We ran r2SCAN on the (010) surface of K2B12F12 (C2/c) (ending in 2 F over half a plane of K and 2 F) and found that its filled surface-state position with respect to the VB maximum is 0.17 eV and its direction-averaged surface stress (tensile positive) is -0.1 N/m.

We ran r2SCAN on a (101)-oriented surface of tetragonal CaCu2F8 (I422) (terminated by F over F) and found that its filled surface-state position with respect to the VB maximum is 0.64 eV and its direction-averaged surface stress (tensile positive) is 0.1 N/m.

We ran r2SCAN on a (11-20)-oriented surface of rhombohedral lanthanum gallium oxide (terminated by 2 O over O) and found that its filled surface-state position with respect to the VB maximum is 0.22 eV, its energy of the lowest unoccupied surface state below the CBM is 0.89 eV and its direction-averaged surface stress (tensile positive) is 1.8 N/m.

We ran r2SCAN+U on a (011)-oriented surface of monoclinic Na2Ni(SO4)2·4H2O (P21/c) (terminated by half a layer of O over half a layer of O, half a layer of O and Na) and found that its filled surface-state position with respect to the VB maximum is 0.97 eV, its energy of the lowest unoccupied surface state below the CBM is 0.13 eV and its direction-averaged surface stress (tensile positive) is 0.0 N/m.